* Na₂UO₃ (space group C2/m, #12): r²SCAN+U magnetic moment per formula unit 2.00 μB
* AgZnAuI4 (space group I-4): DFT-r2SCAN total magnetic moment 0.00 μB per formula unit